Computed values

Calculations on orthorhombic Sr₂PdO₃ (Immm) with r2SCAN with the gap of HSE06, with independent particles yield a film's extinction coefficient k at 193 nm of 1.02, a film's refractive index n at 193 nm of 2.22 and a thickness for an optical density of 3 at 193 nm of 102 nm.
With PET-OMAD-S (machine-learned potential), we obtain for Sn2Pb3Se2Te3 (Imm2) an energy of formation of -0.4 eV/atom.
Calculations on orthorhombic LaGaOSe₂ (Pca2₁) (at a temperature of 300 K) with r²SCAN yield a median speed (heat carriers along the worst direction) of 1.5 km/s and a median lifetime (heat carriers along the worst direction) of 27 ps.
Calculations on trigonal Mo₂ZrS₄Te₂ (P-3m1) with rev-vdW-DF2 yield a volume of 21 Å³/atom.